First-principles data

AMSET, without screening, in r2SCAN with spin-orbit coupling predicts that Sr₂CuBi [Fm3̄m] (temperature: 300, carriers: electrons, doping: 19) has an n-type carrier mobility at 300 K computed with AMSET of 909 cm² V⁻¹ s⁻¹ and a Seebeck coefficient calculated with AMSET at 300 K and an electron concentration of 10¹⁹ cm⁻³ of -302 μV/K.
AMSET without the carriers' screening of phonons (r2SCAN's bands fitted to HSE06's, with spin-orbit coupling) gives ScSiSe₃ [R3̄] (temperature: 300, bands: hse06, carriers: electrons, doping: 19) an n-type carrier mobility at 300 K computed with AMSET of 38 cm² V⁻¹ s⁻¹, an electron mobility μ_e at 300 K along the second-highest-mobility axis (AMSET) of 57 cm² V⁻¹ s⁻¹, a relative contribution of polar optical phonons to electron scattering in the pure crystal at 300 K of 97 %, a 1/τ_POP (electrons, pure crystal, 300 K) of 56.2 per ps, an electron mobility at n = 10¹⁹ cm⁻³ and 300 K (AMSET) of 19 cm² V⁻¹ s⁻¹ and an n-type electrical conductivity from AMSET at a carrier density of 10¹⁹ cm⁻³ and T = 300 K of 31 S/cm.
AMSET (r2SCAN's bands fitted to HSE06's, with spin-orbit coupling) gives GeSiBr [P6₃/mmc] (temperature: 300, bands: hse06, carriers: electrons, doping: 19) an n-type carrier mobility at 300 K computed with AMSET of 631 cm² V⁻¹ s⁻¹, an electron mobility μ_e at 300 K along the second-highest-mobility axis (AMSET) of 946 cm² V⁻¹ s⁻¹, a relative contribution of polar optical phonons to electron scattering in the pure crystal at 300 K of 73 %, a 1/τ_POP (electrons, pure crystal, 300 K) of 13.0 per ps, an electron mobility at n = 10¹⁹ cm⁻³ and 300 K (AMSET) of 298 cm² V⁻¹ s⁻¹ and an n-type electrical conductivity from AMSET at a carrier density of 10¹⁹ cm⁻³ and T = 300 K of 478 S/cm.